Computed values

Co5Al2In (space group Cmmm) by PET-OMat-S (machine-learned potential) -> cell volume (Z = 2) 199.8 Å³
SnGe (space group P63mc) by DFT (LDA) -> cell volume 217.7 Å³, number of formula units Z 4, volume per atom 27.21 Å³
ZrTi2Co3Cu6 (space group Fmmm) by EAM (force field) (remark: doubtful: it relaxed to a cell whose proportions differ from the given one's by over 8%) -> cell volume (Z = 4) 628.6 Å³
CsFe2F6 (space group C2/m) by r²SCAN+U -> cell volume 578.5 Å³, number of atoms in the cell 36
TiNbGeC (space group P63mc) by r²SCAN+SOC -> cell volume (8 atoms) 110.2 Å³
SrLu2O(BO3)2 (space group Pnma) by DFT-r2SCAN -> cell volume (Z = 4) 653.8 Å³
LuZr2SbO4 (space group P4/mmm) by DFT-r2SCAN -> cell volume 117.9 Å³, number of formula units Z 1
Nb8C4Cl7 (space group P3m1) by r²SCAN+rVV10 -> cell volume (Z = 1) 328.3 Å³